DFT results

r²SCAN+D4 gives AuSb₄Te₇ in P3̄m1 a volume of the conventional unit cell of 374.6 Å³ and a number of atoms in the cell of 12. hybrid DFT (HSE06) gives RbAu₃Se₂ in P3̄m1 a cell volume of 192.2 Å³, a number of formula units Z of 1 and a volume per atom of 32.03 Å³. GFN1-xTB (tight binding) predicts that In3Al2P5 in R3m has a conventional cell volume (hexagonal axes) of 733.3 Å³ and a number of formula units Z of 3. hybrid DFT (HSE06) gives AgAlO₂ in P3m1 a conventional cell volume (4 atoms) of 42.82 Å³ and a volume per atom of 10.70 Å³. DFT-PBEsol predicts that Ti₄SiC₂As in P6̄m2 has a cell volume V (8 atoms) of 102.2 Å³. r²SCAN+rVV10 gives Sc₅BiSb₄ in P6₃/mmc a cell volume V of 519.6 Å³ and a number of formula units Z of 2. MACE-MPA-0 (machine-learned potential) gives CrB-type VB a conventional cell volume of 73.26 Å³ and a number of atoms in the cell of 8. SCAN+rVV10 predicts that BaMg₃Te₄ in Pm3̄m has a cell volume (8 atoms) of 253.5 Å³ and a volume per atom of 31.69 Å³. DFT (r2SCAN) predicts that MgPb₄S₅ in R3m has a conventional cell volume (hexagonal axes, 30 atoms) of 952.7 Å³. Stillinger-Weber (force field) predicts that HgZnSSe in P3m1 has a volume of the unit cell of 95.07 Å³ and a number of formula units Z of 1. DFT-PBEsol predicts that MgScIrSn in F4̄3m has a unit-cell volume (16 atoms) of 277.7 Å³. BLYP predicts that CaAu₂Ga₃ in P6/mmm has a volume of the unit cell (6 atoms) of 129.9 Å³. DFT-PBEsol gives BaO in P4₂/mnm a cell volume of 210.6 Å³ and a number of formula units Z of 4. DFT (r2SCAN) gives Pt₁₃In₉ in C2/m a unit cell volume (Z = 2) of 778.4 Å³ and a volume per atom of 17.69 Å³. GFN1-xTB (tight binding) gives SnGeSi₁₄ in P4̄2m a unit-cell volume of 361.7 Å³ and a number of atoms in the cell of 16. r²SCAN+rVV10 gives U₃O₇(OH)₄ in P1 a conventional cell volume of 226.4 Å³ and a number of formula units Z of 1. DFT (LDA) predicts that CSi₄ in R3̄m has a unit cell volume (hexagonal axes, Z = 6) of 460.0 Å³ and a volume per atom of 15.33 Å³. DFT (r2SCAN) gives SrLa₂NiTe₅ in P2₁/m a cell volume of 2231 Å³ and a number of atoms in the cell of 72. MACE-MPA-0 (machine-learned potential) gives Sr₃HfGeO₇ in I4mm a volume of the conventional unit cell (Z = 2) of 333.2 Å³. DFT (r2SCAN) gives CsRb₃MgF₆ in R3̄c a volume of the conventional unit cell (hexagonal axes, Z = 6) of 1304 Å³ and a volume per atom of 19.76 Å³. DFT-PBEsol gives yavapaiite-type BaGeP₂O₈ in C2/m a unit-cell volume (24 atoms) of 313.6 Å³. DFT (r2SCAN) gives rock-salt SiC in Fm-3m a unit-cell volume (8 atoms) of 65.36 Å³. DFT-PBEsol predicts that CdZnGe₂As₄ in I4̄ has a volume of the unit cell of 378.4 Å³ and a number of atoms in the cell of 16. r²SCAN+rVV10 gives WTe2 in Pnnm a unit-cell volume of 142.6 Å³, a number of atoms in the cell of 6 and a volume per atom of 23.76 Å³.